First-principles data

Within r2SCAN, CuIr$_3$Hf$_4$ (I4/mmm) is found to have an ε$_2$ at 3 eV excluding the intraband (Drude) term of 8.2 and an ε$_2$ at 5 eV excluding the intraband (Drude) term of 15.

Al$_2$Ru$_3$Ge$_4$ (Cmcm) was studied in r2SCAN, where its crystal density equals 7.91 g/cm³, its decomposition energy (negative if stable) equals 110 meV/atom, its cohesive energy of the solid equals 4.95 eV/atom and its DOS at the Fermi level equals 0.36 per eV per atom.

Within r2SCAN, GaPt$_6$Rh (Fmmm) is found to have a 11 component of the elastic stiffness tensor in Voigt notation of 402 GPa, a 12 component of the elastic stiffness tensor in Voigt notation of 196 GPa, a 13 component of the elastic stiffness tensor in Voigt notation of 182 GPa, a 22 component of the elastic stiffness tensor in Voigt notation of 321 GPa, a 23 component of the elastic stiffness tensor in Voigt notation of 236 GPa and a 33 component of the elastic stiffness tensor in Voigt notation of 322 GPa.

Within r2SCAN, LaAgIn (Imm2) is found to have an ε$_2$ at 3 eV excluding the intraband (Drude) term of 8.5 and an ε$_2$ at 5 eV excluding the intraband (Drude) term of 5.6.

Within PBEsol, InBaAs (P3m1) (remark: without LO-TO splitting) is found to have a maximum zone-center phonon frequency (no LO-TO splitting) of 155 1/cm.

Within r2SCAN+rVV10, monoclinic EuPO$_4$ is found to have a computed E$_g$ (direct) of 0.42 eV.

Within HSE06, Li incorporated on the Mg sublattice ($\mathrm{Li_{Mg}}$) in Nb$_2$Mg$_4$O$_9$ (P$\bar{3}$c1) (4d site at (1/3, 2/3, 0.02)) (remark: further charges may be stable) is found to have a charge-state transition level (0/−) referenced to the VBM of 0.68 eV and a charge-state transition level (0/−) under the CBM of 4.59 eV.

Within r2SCAN, Y$_2$OS$_2$ (P2$_1$/c) is found to have an electron Fröhlich coupling constant of 3.23, a stabilisation energy of the electron polaron of 157 meV, a dimensionless Fröhlich hole–phonon coupling constant of 2.08, a hole polaron stabilization energy of 100 meV and an average energy of the polar longitudinal-optic modes of 47 meV.

Within r2SCAN, PtRu (P4/mmm) (lattice fixed to that of CoPt) is found to have a lowest optical phonon frequency at Γ (imaginary shown as negative) of 193.3 1/cm.

Ag$_2$Pt$_3$Ni (P$\bar{3}$m1) was studied in r2SCAN with spin–orbit coupling, where its spin part of the magnetisation equals 0.19 T.

A N-on-Cd antisite ($\mathrm{N_{Cd}}$) in CdGeN$_2$ (I$\bar{4}$2d) (Δμ from equilibrium with the host's decomposition products) was studied in r2SCAN with HSE06 band edges, where its defect formation energy of the +3 charge state for E$_F$ at the valence band edge equals 2.60 eV, its defect formation energy of the +2 charge state for E$_F$ at the valence band edge equals 3.16 eV, its defect formation energy of the 0 charge state for E$_F$ at the valence band edge equals 5.07 eV and its defect formation energy of the -1 charge state for E$_F$ at the valence band edge equals 7.24 eV.

Within r2SCAN, the Al$_3$Ca (0001) surface (R$\bar{3}$m) is found to have a surface formation energy of 0.91 J/m².

Zr3S4Te2 (P-3m1) (at 1.5 GPa) was studied in rVV10, where its lowest optical phonon frequency at Γ (imaginary shown as negative) equals 23.81 1/cm.

Within r2SCAN, CuBaTeF (P4/nmm) is found to have a DOS effective mass m$_d$* of the conduction band of 0.44 m_0, an effective density of states at the conduction band edge at 300 K of 7.2e+18 cm⁻³, a CB1–CB2 separation of 0.74 eV, a hole effective mass m$_h$* of 0.77 m_0, a m*$_{DOS}$,h of 2.9 m_0 and a hole effective density of states (Nv) at 300 K of 1.2e+20 cm⁻³.

Within r2SCAN, HoAs (Fm$\bar{3}$m) is found to have a shortest Ho–As distance of 2.89 Å.

Within HSE06 with spin-orbit coupling where it matters, averaged at 300 K, over all directions, Be3WN4 (I-42m) is found to have an avg. m$_h$* at the HSE06 level of 0.97 m_0.

Mn2Fe4GeSi (R-3m) was studied in r2SCAN, where its magnitude of e²qQ/h at the Ge site equals 5.09 MHz, its highest ν$_{NQR}$(Ge) equals 0.776 MHz, its principal EFG component V$_{zz}$ at the Si site equals 0.81 ×10²¹ V/m² and its EFG asymmetry parameter η at the Si site equals 0.07.

The 119Sn Mössbauer parameters of SnNa (I4$_1$/acd) was studied in r2SCAN, where its tin isomer shift referenced to SnO$_2$ or CaSnO$_3$ equals 2.42 mm/s, its quadrupole splitting (QS) at the Sn site equals 0.60 mm/s, its principal EFG component V$_{zz}$ at the Sn site equals -6.76 ×10²¹ V/m² and its EFG asymmetry parameter η at the Sn site equals 0.63.

Pt$_4$La$_2$GeSb$_3$ (P$\bar{4}$m2) was studied in r2SCAN, where its Ge 4s PDOS per atom integrated over occupied states equals 1.6, its germanium 4s band centre (filled states only, Fermi level at zero) equals -8.56 eV, its Ge 4p PDOS per atom integrated over occupied states equals 2.7, its germanium 4p band centre (filled states only, Fermi level at zero) equals -3.64 eV, its Sb 5s PDOS per atom integrated over occupied states equals 1.5 and its antimony 5s band centre (filled states only, Fermi level at zero) equals -10.37 eV.

Within r2SCAN, Y2AuSi (P21/m) is found to have an unscreened intraband plasma energy of 2.99 eV, a minimum Drude plasma frequency over polarization directions of 1.94 eV, a lowest bulk plasmon energy of 13.76 eV, an α$_s$ (opaque sample) of 50 %, a T$_{vis}$ of a 10 nm film of 32 % and a spectral width of the hyperbolic regime of 0.00 eV.

Within r2SCAN, Zn$_2$Pt$_2$Ba (I4/mmm) is found to have a CIELAB lightness of 74, a CIELAB a* (+ red, − green) of 0.00, a CIELAB b* of 0.00 and a C* value in CIELAB color space of 0.00.

Ag$_3$BO$_3$ (R$\bar{3}$c) was studied in r2SCAN with spin–orbit coupling (remark: The undoped crystal's own electrons and holes change the coefficient by 10 μV/K or more up to 10¹⁸ per cm³ at 900 K, and the second set's often at heavier doping and lower temperature too. Those values hang on the gap, and on giving electrons and holes the same relaxation time. r2SCAN usually makes a gap too narrow. HSE06 gives these bands a gap of 2.20 eV), where its S$_a$ (undoped, 900 K) equals -575 uV/K and its intrinsic S$_{cc}$(900 K) equals -499 uV/K.

Al$_5$Pt$_3$Sr$_2$ (Cmc2$_1$) was studied in r2SCAN, where its Pt 5d PDOS per atom integrated over occupied states equals 9.1, its platinum 5d band centre (filled states only, Fermi level at zero) equals -3.74 eV, its Al 3p PDOS per atom integrated over occupied states equals 2.2 and its aluminum 3p band centre (filled states only, Fermi level at zero) equals -3.05 eV.

Within HSE06 with spin–orbit coupling, conduction electrons in SnCaF$_6$ (Fm$\bar{3}$m) is found to have a largest ratio of power factor to scattering time at 300 K of 3.4 ×10¹⁰ W/(m K² s), a largest ratio of power factor to scattering time at 600 K of 9.3 ×10¹⁰ W/(m K² s) and a largest ratio of power factor to scattering time at 900 K of 16 ×10¹⁰ W/(m K² s).